First-principles data

* F-43m gallium arsenide (110) on a P-4m2 AlGaAs2(112) [zincblende (110)] substrate, coincidence cell 2: HSE06 (remark: not checked against measurements) valence band offset of GaAs with respect to AlGaAs2 0.25 eV, conduction band offset of GaAs with respect to AlGaAs2 -0.18 eV; vs measured: the interface of GaAs with Ga0.5Al0.5As: valence band offset = 210 meV (GaAs's edge is the higher, deduced from modulation-doped p-channel heterojunction)